First-principles data

compound, space group, method, volume of the unit cell (40 atoms) [Å³], volume per atom [Å³]
Ge1 N2 Sr2, Cmce, r2SCAN, 752.0, 18.80